We ran r2SCAN on cesium copper oxide (CsCuO2) (space group Cmcm, #63) and found that its lowest optical phonon at the zone centre (negative if imaginary) is 54.52 cm⁻¹, its mean lattice thermal conductivity at 300 K is 4.945 W/(m K) and its mean lattice thermal conductivity at 300 K with a single isotope of each element is 4.998 W/(m K).
When the neutral nitrogen interstitial (N_i) in intermetallic CaAu2Zn5 (space group Immm, #71) (relative to the pure elements, supercell of 24 atoms) is calculated with r2SCAN (remark: doubtful), the formation energy is 0.60 eV.